First-principles data

Cu12Ti5O16 (space group I23, no. 197) was studied in an optimally tuned hybrid (PBE-based, with a spin-orbit correction), where its excess of the minimum direct energy gap over E_g as predicted by the optimally tuned hybrid equals 0.19 eV.

BaMg2O3 (space group Immm, no. 71) was studied in an optimally tuned hybrid (PBE-based, with a spin-orbit correction), where its excess of the minimum direct energy gap over E_g as predicted by the optimally tuned hybrid equals 0.22 eV.

KSi2N3 (space group Cmc21, no. 36) was studied in an optimally tuned hybrid (PBE-based), where its excess of the minimum direct energy gap over E_g as predicted by the optimally tuned hybrid equals 0.43 eV, its optimally tuned short-range exact-exchange fraction equals 27.5 % and its quadratic spread of the Wannier function used to tune the functional equals 1.53 Å².